Computed values

* TaWS₄ in Pm, no. 6, two-dimensional structure, 2-layer-thick film: r2SCAN+D3(BJ) energy of cleavage 0.5 J/m²
* GdMg3Ir5B in P2/m: r²SCAN maximum magnetic moment on an individual atom 7.04 μB, saturation magnetization 0.00 T, absolute value of the spin polarization at E_F 0.0 %, energetic preference for ferromagnetism over the lowest-lying alternative ordering -1 meV per magnetic atom